First-principles data

Calculations on CdBeSe₂ [I4̄2d, #122] with PET-OMAD-S (machine-learned potential) yield a cell volume V of 347.1 Å³, a number of formula units Z of 4 and a volume per atom of 21.69 Å³.